First-principles data

Q: What does r2SCAN meta-GGA give for Y3PON4 in I4/mcm?
A: The total magnetic moment is 0.00 μB per formula unit.

Task: estimate the r²SCAN+rVV10 result for ThTe$_{2}$ in Pnma.
Answer: total magnetic moment 0.00 μB per formula unit

Q: What does r2SCAN meta-GGA give for LuScO$_{2}$ in R-3m?
A: The total magnetic moment is 0.00 μB per formula unit.

Task: estimate the r²SCAN+rVV10 result for Mg$_{3}$SbI$_{3}$ in Pm-3m.
Answer: total magnetic moment 0.00 μB per formula unit

Q: What does r²SCAN+rVV10 give for CaBeSi in I4$_{1}$md?
A: The total magnetic moment is 0.00 μB per formula unit.

Q: What does r2SCAN meta-GGA give for Zr$_{11}$N$_{12}$ in R-3m?
A: The total magnetic moment is 1.12 μB per formula unit.

Q: What does r²SCAN+U give for Li$_{4}$CrO$_{5}$ in F-43m?
A: The total magnetic moment is 0.00 μB per formula unit.

Q: What does r²SCAN+rVV10 give for LuOCl in Pmmn?
A: The total magnetic moment is 0.00 μB per formula unit.

Task: estimate the r2SCAN meta-GGA result for Zr6PdPb2 in P-62m.
Answer: total magnetic moment 0.00 μB per formula unit

Q: What does r2SCAN meta-GGA give for Li2BeO2 in I-42d?
A: The total magnetic moment is 0.00 μB per formula unit.

Task: estimate the HSE06 hybrid DFT result for BaMn$_{2}$F$_{6}$ in P-31m.
Answer: total magnetic moment 10.00 μB per formula unit

Q: What does r2SCAN meta-GGA give for ScMgAu in P-62m?
A: The total magnetic moment is 0.00 μB per formula unit.

Task: estimate the r2SCAN meta-GGA result for PaSi$_{3}$ in Pm-3m.
Answer: total magnetic moment 0.00 μB per formula unit

Task: estimate the r2SCAN meta-GGA result for Li$_{3}$Sn in P3m1.
Answer: total magnetic moment 0.00 μB per formula unit

Task: estimate the r2SCAN meta-GGA result for La$_{8}$Sn$_{5}$As in I-4.
Answer: total magnetic moment 0.00 μB per formula unit

Q: What does DFT (PBEsol) give for Co$_{3}$Ge in Pm-3m?
A: The total magnetic moment is 2.70 μB per formula unit.

Q: What does r2SCAN meta-GGA give for RhAsS in P213?
A: The total magnetic moment is 0.00 μB per formula unit.

Task: estimate the r2SCAN meta-GGA result for ZrTa$_{2}$C in I4/mmm.
Answer: total magnetic moment 0.00 μB per formula unit

Task: estimate the r2SCAN meta-GGA result for Mg$_{2}$TaN$_{3}$ in Cmc2$_{1}$.
Answer: total magnetic moment 0.00 μB per formula unit

Task: estimate the r²SCAN+rVV10 result for Y2PtSe5 in P-1.
Answer: total magnetic moment 0.00 μB per formula unit

Task: estimate the r2SCAN meta-GGA result for Ba$_{2}$Gd$_{2}$Co$_{6}$B$_{6}$Br in P4/nmm (remark: the magnetic order is undecided).
Answer: total magnetic moment 0.00 μB per formula unit

Task: estimate the HSE06 hybrid DFT result for CoPt3 in P4/nmm (remark: another spin order may be lower).
Answer: total magnetic moment 3.48 μB per formula unit

Q: What does r2SCAN meta-GGA give for NbVO$_{4}$ in Cmmm?
A: The total magnetic moment is 0.00 μB per formula unit.

Task: estimate the OFR2 result for Mn$_{2}$ZnGaGe$_{2}$ in Cmcm (remark: another spin order may be lower).
Answer: total magnetic moment 4.03 μB per formula unit

Q: What does r2SCAN meta-GGA give for Ti12Al3Sn in Pmmm?
A: The total magnetic moment is 13.38 μB per formula unit.

Q: What does r2SCAN meta-GGA give for Sr2MgSi in P4/nmm?
A: The total magnetic moment is 0.00 μB per formula unit.

Q: What does r²SCAN+U give for PtTi3O8 in P-421m?
A: The total magnetic moment is 0.00 μB per formula unit.

Task: estimate the r2SCAN meta-GGA result for Hf$_{3}$Cu$_{4}$Si$_{2}$ in P-62m.
Answer: total magnetic moment 0.00 μB per formula unit

Task: estimate the r²SCAN+rVV10 result for Ni2SbPO8 in Imm2 (remark: another spin order may be lower).
Answer: total magnetic moment 2.00 μB per formula unit

Q: What does PBEsol+SOC give for Fe$_{3}$Sn in P6$_{3}$/mmc?
A: The total magnetic moment is 6.55 μB per formula unit.

Q: What does MS2 give for MoMn in Cmmm (remark: another spin order may be lower)?
A: The total magnetic moment is 1.32 μB per formula unit.

Task: estimate the r2SCAN meta-GGA result for ZrMnFePt$_{5}$ in I4mm.
Answer: total magnetic moment 0.00 μB per formula unit